Task: estimate the PET-OMat-S+D3(BJ) (machine-learned potential) result for Mg5ZnS3Se3 [R3, rhombohedral].
Answer: unit cell volume (hexagonal axes, 36 atoms) 845.3 Å³ and volume per atom 23.48 Å³

Task: estimate the r²SCAN result for LuFe3Co2 [P6/mmm, hexagonal].
Answer: unit cell volume 84.54 Å³ and number of formula units Z 1

Task: estimate the r²SCAN result for trigonal BaSi2 [P-3m1].
Answer: unit cell volume 77.04 Å³ and number of atoms in the cell 3

Q: What does BLYP give for YBiC3N6 [Cm, monoclinic]?
A: The unit cell volume is 313.7 Å³ and the number of atoms in the cell is 22.

Task: estimate the MACE-MPA-0 (machine-learned potential) result for Hf2FeSi [Cmcm, orthorhombic].
Answer: unit cell volume (16 atoms) 259.0 Å³

Task: estimate the HSE result for In2Ga2PSb3 [P3m1].
Answer: unit cell volume 236.4 Å³ and number of atoms in the cell 8

Task: estimate the r²SCAN result for Cu3TiTa3O11 [Cc].
Answer: unit cell volume 827.3 Å³ and number of formula units Z 4

Task: estimate the MS-PBEl result for Y2O3 [P63/mmc, hexagonal].
Answer: unit cell volume (Z = 2) 154.6 Å³ and volume per atom 15.46 Å³

Q: What does r²SCAN give for Ba2TiOF6 [Cc, monoclinic]?
A: The unit cell volume (Z = 4) is 614.8 Å³.

Task: estimate the GGA-PBEsol result for Cd5Se3Te2 [Imm2, orthorhombic].
Answer: unit cell volume 609.7 Å³ and number of formula units Z 2

Q: What does r2SCAN+rVV10 give for Ba(OH)I [Pnma]?
A: The unit cell volume is 393.4 Å³ and the number of atoms in the cell is 16.

Q: What does r2SCAN+U give for Zr7VMo8O32 [C2, monoclinic]?
A: The unit cell volume is 1006 Å³, the number of formula units Z is 2 and the volume per atom is 10.48 Å³.

Task: estimate the GGA-PBEsol result for ordered CaZnSi0.5Ge0.5 [C2/m, monoclinic].
Answer: unit cell volume 495.7 Å³, number of atoms in the cell 24 and volume per atom 20.66 Å³

Q: What does DFT-LDA give for Al3InS4Se2 [Cm]?
A: The unit cell volume is 488.7 Å³ and the number of formula units Z is 2.

Task: estimate the GGA-PBE result for V6Ni7Ga16 [Fm-3m, cubic].
Answer: unit cell volume (Z = 4) 1646 Å³

Task: estimate the r2SCAN+rVV10+SOC result for ZrO2 [C2/m, monoclinic].
Answer: unit cell volume (Z = 6) 266.0 Å³

Task: estimate the r2SCAN+rVV10 result for NbW2 [Fd-3m, cubic].
Answer: unit cell volume 417.1 Å³ and number of formula units Z 8

Q: What does PET-OMat-S (machine-learned potential) give for Ba2IrCu [R3m, rhombohedral]?
A: The unit cell volume (hexagonal axes, Z = 3) is 431.7 Å³ and the volume per atom is 35.98 Å³.

Task: estimate the r²SCAN result for VCo2 [C2/m, monoclinic] (remark: doubtful).
Answer: unit cell volume 68.71 Å³ and number of atoms in the cell 6

Q: What does Stillinger-Weber (force field) give for Cd7Se2Te5 [R3m]?
A: The unit cell volume (hexagonal axes) is 1348 Å³ and the number of atoms in the cell is 42.

Task: estimate the GGA-PBE result for Cs4SnO4 [C2/c].
Answer: unit cell volume (Z = 4) 991.6 Å³ and volume per atom 27.54 Å³

Task: estimate the EAM (force field) result for Ni7Al [I4/mmm, tetragonal].
Answer: unit cell volume (Z = 2) 183.0 Å³

Q: What does r2SCAN+U give for Fe3GaO6 [Cm, monoclinic]?
A: The unit cell volume is 220.2 Å³ and the number of atoms in the cell is 20.

Q: What does TM give for HfTi2Ga [P4/mmm]?
A: The unit cell volume is 68.33 Å³ and the number of formula units Z is 1.

Q: What does r2SCANh give for ZnBr2 [I41/acd, tetragonal]?
A: The unit cell volume (96 atoms) is 3001 Å³.

Q: What does r²SCAN give for LaYO3 [R32, rhombohedral]?
A: The unit cell volume (hexagonal axes, Z = 6) is 480.9 Å³.

Task: estimate the GGA-PBEsol result for Sr2RuRhGe2 [P-4m2, tetragonal].
Answer: unit cell volume (6 atoms) 135.3 Å³ and volume per atom 22.55 Å³

Task: estimate the r²SCAN result for Sc3CoAu2 [P4/mmm].
Answer: unit cell volume 109.1 Å³, number of atoms in the cell 6 and volume per atom 18.18 Å³

Q: What does PET-OMAD-S (machine-learned potential) give for Zn4SnGeSi2N8 [P1]?
A: The unit cell volume is 180.3 Å³, the number of atoms in the cell is 16 and the volume per atom is 11.27 Å³.

Task: estimate the PET-OMat-S (machine-learned potential) result for In5PSb4 [R3m, rhombohedral].
Answer: unit cell volume (hexagonal axes) 1034 Å³ and number of formula units Z 3

Task: estimate the r²SCAN result for ZrRh4Sn3 [I4/mmm, tetragonal].
Answer: unit cell volume 271.7 Å³, number of formula units Z 2 and volume per atom 16.98 Å³

Q: What does PET-OMat-S (machine-learned potential) give for Sn3Ge2Pb [Imm2, orthorhombic]?
A: The unit cell volume (Z = 2) is 399.4 Å³.